When ordered BeSe$_{0.5}$Te$_{0.5}$ in I$\bar{4}$2d, tetragonal is calculated with rSCAN, the cell volume V is 316.7 Å³ and the number of atoms in the cell is 16.

When yttrium copper oxide (YCu$_{3}$O$_{6}$) in C2/c, monoclinic is calculated with r²SCAN+U, the volume of the conventional unit cell (Z = 4) is 516.8 Å³.

We ran r2SCAN on barium lead bromide (Ba$_{4}$PbBr$_{10}$) in I4/m, tetragonal and found that its unit-cell volume is 1119 Å³ and its number of formula units Z is 2.

We ran PBEsol on intermetallic Mo$_{8}$Ru in I4/mmm, tetragonal and found that its volume of the conventional unit cell (Z = 2) is 272.8 Å³.

We ran r2SCAN on CaGa$_{2}$Al$_{2}$Ti$_{5}$N$_{10}$ in P3m1, trigonal and found that its unit cell volume is 208.6 Å³ and its number of atoms in the cell is 20.

When B1 CsI is calculated with HSE06, the unit-cell volume (8 atoms) is 477.9 Å³.

We ran r²SCAN+rVV10 on layered perovskite Rb$_{2}$MgF$_{4}$ and found that its cell volume is 221.9 Å³ and its number of formula units Z is 2.

We ran r2SCAN on magnesium titanium tantalum nitride (MgTi$_{2}$TaN$_{5}$) in Cm, monoclinic and found that its cell volume (Z = 2) is 196.0 Å³.